{"formula": "BaSi2-type strontium digermanide (100) surface", "case": "outermost layer Sr, subsurface Ge, from the bulk band edges", "xc": "HSE06", "surface ionization potential [eV]": 2.98}
{"formula": "CdMn3Te4", "sg": "#215", "case": "neutral Te vacancy, Te-rich chemical potentials", "xc": "r2SCAN+rVV10", "E_f [eV]": 3.34}
{"formula": "Ni2TiZr", "sg": "#12", "case": "at 2.5 gigapascals", "xc": "PBEsol", "mean atomic volume [Å^3/atom]": 14.5}
{"formula": "SnOF2", "sg": "P21", "xc": "r²SCAN", "distance between the nearest tin and fluorine atoms [Å]": 1.92, "distance between the nearest tin and oxygen atoms [Å]": 1.94}
{"formula": "I4/mmm Ba2ZnN2(101) on I4/mmm Pr2O2Te(101), fit 2", "xc": "r2SCAN+rVV10 with HSE06 band edges", "remark": "4f levels left out", "Ev(film) - Ev(substrate) [eV]": -0.00455, "Ec(film) - Ec(substrate) [eV]": -1.07}
{"formula": "Mg5PdZn", "sg": "#123", "xc": "HSE06", "bulk modulus B [GPa]": 50}
{"formula": "HgKO8Ru2", "sg": "#2", "xc": "r²SCAN", "distance between the nearest ruthenium and oxygen atoms [Å]": 1.73, "distance between the nearest mercury and oxygen atoms [Å]": 2.32, "distance between the nearest potassium and oxygen atoms [Å]": 2.65}
{"formula": "copper nitride", "sg": "#182", "xc": "r²SCAN", "wavenumber of the lowest-lying optical phonon at the Brillouin zone centre (negative if imaginary) [1/cm]": -56.94}